compound  symmetry  functional  remark  result
LaLiO₂  P2₁/c, no. 14  r²SCAN  -  mean atomic volume 13.1 Å³ per atom
SeTeW  C2/m, no. 12  r2SCAN+rVV10  metallic, and in good metals electrons carry most of the heat  B/G ratio 1.79; longitudinal speed of sound 2.93 km s⁻¹; shear wave velocity 1.66 km s⁻¹; Debye sound velocity v_D 1.85 km s⁻¹; θ_D 191 K; theoretical minimum κ_L 0.42 W/(m·K)
Bi₂Ni₄Sb₂Ti₃  I-42m, no. 121  r²SCAN  -  in-plane (ab) hole effective mass 0.55 mₑ
CrF₈In₂  C2/m, no. 12  r2SCAN+U and HSE06  -  vibrational frequency with the highest IR intensity 589 cm⁻¹; IR intensity of the most intense mode 553 km/mol; infrared intensity sum 2646 km/mol; highest polar LO phonon frequency 675 cm⁻¹
Mn15O20Br6  Fm-3m  r2SCAN+U  -  net magnetic moment μ 0.00 μB per atom
BNiPd  P2₁/m, no. 11  r²SCAN  -  ħω_p 5.02 eV; square root of the mean-square Fermi velocity 4.70 ×10⁵ m/s; electrical resistivity times electron MFP 10.0 ×10⁻¹⁶ Ω m²; lowest Drude plasma frequency 4.34 eV; plasma frequency along the direction where it is highest 5.39 eV; ρλ product along the best axis 8.26 ×10⁻¹⁶ Ω m²
CaVO2(PO4)  P21/c  r2SCAN shifted to the HSE06 gap  -  absorption threshold for vertical transitions at α = 1 μm⁻¹ 4.08 eV; calculated offset of the absorption onset above the band gap 0.14 eV; absorption threshold for vertical transitions at α = 10 μm⁻¹ 4.27 eV; direct optical absorption coefficient α at λ = 589 nm 0.00 per μm; limiting efficiency of a 0.5-micrometre-thick solar cell based on the direct absorption spectrum 0.0 %
amorphous (Al₂O₃)₀.₅₈₇(HfO₂)₀.₄₁₃  -  r2SCAN+rVV10  a learned potential made the glass  Cahill–Pohl κ_min at 300 K 1.2 W/(m·K); glass-limit thermal conductivity from Cahill's formula for T ≫ Θ_D 1.5 W/(m·K); longitudinal acoustic velocity 6.33 km s⁻¹; transverse acoustic velocity 3.38 km s⁻¹
GaO₇SbSm₂  Imma, no. 74  r²SCAN  -  E_f -2.77 eV atom⁻¹
GeHg₂Se₄  I-4, no. 82  r2SCAN+rVV10 for the defects, against the other code's G0W0 band edges  -  p-type Fermi-level pinning energy relative to the G₀W₀ valence band maximum 0.77 eV; n-type pinning energy below the G0W0 conduction band minimum -0.70 eV
RuSeTe  Pmn2₁, no. 31  PBEsol+DMFT  -  highest long-lived on-site d-electron moment in the paramagnetic (PM) phase 0.050 μB; highest instantaneous on-site magnetic moment of the d electrons 1.336 μB
La4NiO8  Cmmm  r2SCAN+U  -  electron mass parallel to the b-axis 2.3 mₑ; m_e*[100] 2.9 mₑ; effective electron mass in the c direction 14 mₑ